According to r2SCAN+rVV10, NaYPo2 (space group R-3m, no. 166) has a volume of the unit cell (hexagonal axes) of 400.3 Å³ and a number of formula units Z of 3.

At the r2SCAN level, Na4IrPt6Ga6 (space group Im-3m, no. 229) shows a volume of the unit cell of 565.4 Å³ and a number of formula units Z of 2.

At the SevenNet-l3i5 (machine-learned potential) level, LaSc2Ni (space group P4/mmm, no. 123) shows a volume of the unit cell of 90.64 Å³ and a number of formula units Z of 1.

According to SevenNet-0 (machine-learned potential), CaCrO4 (space group I4_1/amd, no. 141) has a volume of the unit cell (24 atoms) of 342.3 Å³ and a volume per atom of 14.26 Å³.

At the PET-OMAD-S (machine-learned potential) level, B1 CsBr shows a volume of the unit cell (Z = 4) of 371.4 Å³ and a volume per atom of 46.42 Å³.

According to LDA, Ag2InGaTe4 (space group Fmm2, no. 42) has a volume of the unit cell (32 atoms) of 975.8 Å³.

According to r2SCAN, ZrSiC2 (space group P6_3mc, no. 186) has a volume of the unit cell (8 atoms) of 107.1 Å³.

According to r2SCAN+D3(BJ), PbCl4 (space group I-42m, no. 121) has a volume of the unit cell (10 atoms) of 307.8 Å³.

At the PBEsol level, Be3HgS2Se2 (space group Fmm2, no. 42) shows a volume of the unit cell (32 atoms) of 571.2 Å³.

According to PBEsol, BaMgO2 (space group Pnma, no. 62) has a volume of the unit cell of 247.2 Å³ and a number of formula units Z of 4.

At the PET-MAD-S 1.6+D3(BJ) (machine-learned potential) level, Al3P2Sb (space group Imm2, no. 44) shows a volume of the unit cell of 274.1 Å³, a number of formula units Z of 2 and a volume per atom of 22.84 Å³.

At the PBEsol level, CaMgCu2Sb2 (space group P-3m1, no. 164) shows a volume of the unit cell of 123.0 Å³ and a number of formula units Z of 1.

At the MACE-MPA-0 (machine-learned potential) level, InGa5N6 (space group Cm, no. 8) shows a volume of the unit cell of 294.9 Å³ and a number of atoms in the cell of 24.

At the rev-vdW-DF2 level, TaPtSe4 (space group C2/c, no. 15) shows a volume of the unit cell of 1082 Å³, a number of formula units Z of 8 and a volume per atom of 22.54 Å³.

According to PET-OMAD-S (machine-learned potential), Ta2WCN2 (space group Pm, no. 6) has a volume of the unit cell of 67.22 Å³, a number of formula units Z of 1 and a volume per atom of 11.20 Å³.

According to LDA, TiNi3In2 (space group P4/mmm, no. 123) has a volume of the unit cell of 83.48 Å³ and a number of atoms in the cell of 6.

At the PBEsol level, CdF2 (space group P4_2/mnm, no. 136) shows a volume of the unit cell of 91.06 Å³, a number of atoms in the cell of 6 and a volume per atom of 15.18 Å³.

According to r2SCAN, Ca4TeSF4 (space group Cmmm, no. 65) has a volume of the unit cell (Z = 2) of 363.7 Å³.

At the HSE06+D3 level, CdSiP2 (space group I-42d) shows a volume of the unit cell of 327.4 Å³ and a number of atoms in the cell of 16.

According to LDA, BaGe2 (space group P6/mmm) has a volume of the unit cell of 79.67 Å³ and a number of atoms in the cell of 3.

At the PBEsol level, Sr2LaBiAlO4 (space group P4/nmm, no. 129) shows a volume of the unit cell (18 atoms) of 315.4 Å³.

According to r2SCAN+U, Rb2ZnNiF6 (space group Fm-3m, no. 225) has a volume of the unit cell of 547.6 Å³, a number of formula units Z of 4 and a volume per atom of 13.69 Å³.

At the PBEsol level, Hf5ZrO6 (space group P-6) shows a volume of the unit cell of 147.8 Å³ and a number of formula units Z of 1.

At the LDA level, MgTi3N (space group Pm-3m, no. 221) shows a volume of the unit cell (Z = 1) of 70.01 Å³ and a volume per atom of 14.00 Å³.

According to PBE+D3(BJ), InGaSe2 (space group R3m, no. 160) has a volume of the unit cell (hexagonal axes) of 320.5 Å³ and a number of formula units Z of 3.

At the r2SCAN+SOC level, Nb3RuMo4 (space group P4/mmm, no. 123) shows a volume of the unit cell of 129.9 Å³ and a number of atoms in the cell of 8.

According to PBE, MgMn2NiB2 (space group P6_422, no. 181) has a volume of the unit cell (Z = 3) of 194.2 Å³.

At the r2SCAN level, Sc5HfAl2 (space group Pbam, no. 55) shows a volume of the unit cell (16 atoms) of 344.5 Å³.

According to r2SCAN, SrMoN2 (space group P63/mmc) has a volume of the unit cell (8 atoms) of 98.64 Å³ and a volume per atom of 12.33 Å³.

According to r2SCAN, Hf6Ge (space group C2/m, no. 12) has a volume of the unit cell of 2957 Å³, a number of formula units Z of 20 and a volume per atom of 21.12 Å³.

At the GFN1-xTB (tight binding) level, PdNi3Si4 (space group Pm) (remark: doubtful: it relaxed to a cell whose proportions differ from the given one's by over 8%) shows a volume of the unit cell of 114.9 Å³ and a number of formula units Z of 1.

According to r2SCAN, TaCoNi2 (space group Amm2, no. 38) has a volume of the unit cell (Z = 4) of 189.9 Å³ and a volume per atom of 11.87 Å³.